Simulation summary

r2SCAN+rVV10 run on R-3m GeSb2Te4(0001) on Cmcm SnSe(010) finished: ideal work of separation = 0.36 J m-2, smallest cross-interface atomic separation = 3.43 Å, dipole-induced potential shift at the interface = 0.02 eV
r2SCAN+rVV10 run on β-Ta₂N(101̄0)/cubic Bi₄Si₃O₁₂(100) (remark: this method failed a lab check: work of separation) finished: ideal work of separation = 2.97 J m-2
r2SCAN+rVV10 run on cubic BaO(100)/rhombohedral BiI₃(0001) finished: ideal work of separation = 0.33 J m-2, smallest cross-interface atomic separation = 3.16 Å, dipole-induced potential shift at the interface = -0.97 eV
r2SCAN+rVV10 run on rhombohedral RbLaO₂(0001)/cubic BAs(111)B, fit 2 finished: ideal work of separation = 0.453 J m-2, smallest cross-interface atomic separation = 3.53 Å
r2SCAN+rVV10 run on hexagonal Co(0001)/hexagonal Zr(0001) finished: ideal work of separation = 4.43 J m-2, smallest cross-interface atomic separation = 2.49 Å, Φ(Co) − Φ(Zr) = 0.741 eV
r2SCAN+rVV10 run on orthorhombic Ag₃PS₄(010)/zircon-type CaCrO₄(100) finished: ideal work of separation = 0.568 J m-2, smallest cross-interface atomic separation = 2.37 Å, dipole-induced potential shift at the interface = 0.0952 eV
r2SCAN+rVV10 run on tetragonal MnIr(101)/hexagonal WC(101̄0) finished: ideal work of separation = 4.97 J m-2, smallest cross-interface atomic separation = 1.99 Å, Φ(MnIr) − Φ(WC) = -0.53 eV
r2SCAN+rVV10 run on tetragonal ZrO₂(001)/hexagonal ZnO(101̄0) finished: ideal work of separation = 1.61 J m-2, smallest cross-interface atomic separation = 1.95 Å, dipole-induced potential shift at the interface = 0.470 eV
r2SCAN+rVV10 run on tetragonal LaOF(101)/β-YSF(0001) finished: ideal work of separation = 1.43 J m-2, smallest cross-interface atomic separation = 2.17 Å, dipole-induced potential shift at the interface = -1.53 eV
r2SCAN+rVV10 run on F-43m BN(110) on Imma MgB7(011) finished: ideal work of separation = 1.64 J m-2, smallest cross-interface atomic separation = 1.60 Å, dipole-induced potential shift at the interface = 0.34 eV
r2SCAN+rVV10 run on bcc Li(110)/bcc K(110), fit 2 finished: ideal work of separation = 0.478 J m-2, smallest cross-interface atomic separation = 3.43 Å, Φ(Li) − Φ(K) = 0.794 eV
r2SCAN+rVV10 run on orthorhombic CoB(110)/tetragonal Ba₂SnO₄(001) (remark: this method failed a lab check: work of separation) finished: ideal work of separation = 1.23 J m-2